First-principles data

crystal  space group  functional  remark  result
Bi2O2Te  I4/mmm  r2SCAN+D4  -  volume of the conventional unit cell (Z = 2) 201.0 Å³
Mg2Au3Zn  R-3m  PBE  -  volume of the conventional unit cell (hexagonal axes) 334.4 Å³; number of atoms in the cell 18
monoclinic Sr23CuHf4O32  Cm  r2SCAN0  -  volume of the conventional unit cell (Z = 2) 2054 Å³
HfZr5N2  C2  PBEsol  -  volume of the conventional unit cell (16 atoms) 281.9 Å³
orthorhombic LaPd2Zn2  Fmmm  HSE06  -  volume of the conventional unit cell 395.2 Å³; number of formula units Z 4
tetragonal strontium peroxide  I4/mmm  r²SCAN  -  volume of the conventional unit cell 83.52 Å³; number of formula units Z 2
tetragonal LaAgN  P4/nmm  HSE06  -  volume of the conventional unit cell 112.7 Å³; number of formula units Z 2; volume per atom 18.78 Å³
SmF3  Pnma  r²SCAN  -  volume of the conventional unit cell 204.3 Å³; number of atoms in the cell 16; volume per atom 12.77 Å³
tetragonal BaCuSeF  P4/nmm  optB86b-vdW  -  volume of the conventional unit cell (Z = 2) 161.3 Å³
AlN  F-43m  PET-MAD-S 1.6+D3(BJ) (machine-learned potential)  -  volume of the conventional unit cell (8 atoms) 82.64 Å³
triclinic ZnAl2S2TeSe  P1  HSE06  -  volume of the conventional unit cell (Z = 1) 169.3 Å³
tetragonal InGa2B2As5  I-4m2  LAK  -  volume of the conventional unit cell (20 atoms) 414.5 Å³
La2NiCuC  P4/mmm  r²SCAN  -  volume of the conventional unit cell 102.8 Å³; number of formula units Z 1; volume per atom 20.55 Å³
hexagonal Ti5Si3C  P6_3/mcm  r²SCAN  -  volume of the conventional unit cell 247.9 Å³; number of formula units Z 2; volume per atom 13.77 Å³
tetragonal BaAg2SiS4  I-42m  r²SCAN  -  volume of the conventional unit cell (Z = 2) 369.0 Å³; volume per atom 23.06 Å³
orthorhombic Hf2TiN  Immm  r²SCAN  -  volume of the conventional unit cell 129.8 Å³; number of formula units Z 2
TaNb3N4  Pmm2  PBEsol  -  volume of the conventional unit cell (8 atoms) 85.27 Å³
monoclinic KCuSi4O9  C2/m  PBEsol  -  volume of the conventional unit cell 972.6 Å³; number of formula units Z 4
rhombohedral Li4SrN2  R-3m  r²SCAN  -  volume of the conventional unit cell (hexagonal axes, Z = 3) 230.6 Å³; volume per atom 10.98 Å³
face-centered cubic platinum  -  LDA  -  volume of the conventional unit cell 58.81 Å³; number of atoms in the cell 4; volume per atom 14.70 Å³
Ba3Si2As4  C2/c  PET-OMat-S (machine-learned potential)  -  volume of the conventional unit cell (Z = 4) 1132 Å³; volume per atom 31.44 Å³
trigonal W2MoO9  P-3m1  r²SCAN  -  volume of the conventional unit cell 164.1 Å³; number of atoms in the cell 12
hexagonal Mg3Pt5Be  P-62m  r²SCAN  -  volume of the conventional unit cell 132.8 Å³; number of atoms in the cell 9; volume per atom 14.76 Å³
rhombohedral BaMnF6  R-3m  r²SCAN  -  volume of the conventional unit cell (hexagonal axes, Z = 3) 330.0 Å³; volume per atom 13.75 Å³
tetragonal CoMo2Ni3GeSi5  P4mm  r²SCAN  -  volume of the conventional unit cell 151.3 Å³; number of formula units Z 1; volume per atom 12.61 Å³
hexagonal MgRh6Sb4  P-6m2  r²SCAN  -  volume of the conventional unit cell (Z = 1) 195.4 Å³
monoclinic Mg4Hg2Se4TeS  Cm  HSE06  -  volume of the conventional unit cell (24 atoms) 666.3 Å³
cubic GePb7  P-43m  r²SCAN  -  volume of the conventional unit cell (8 atoms) 314.5 Å³; volume per atom 39.31 Å³
Ga3InO6  Cm  MACE-MPA-0 (machine-learned potential)  -  volume of the conventional unit cell (20 atoms) 237.5 Å³; volume per atom 11.88 Å³
orthorhombic Cs2BeTiS4  Fddd  r²SCAN  -  volume of the conventional unit cell 1932 Å³; number of formula units Z 8
VO2  Pmc21  PET-OMat-S (machine-learned potential)  not the ground state  volume of the conventional unit cell (12 atoms) 136.1 Å³
YHf3BN3  Pm-3m  r²SCAN  -  volume of the conventional unit cell (Z = 1) 102.4 Å³; volume per atom 12.80 Å³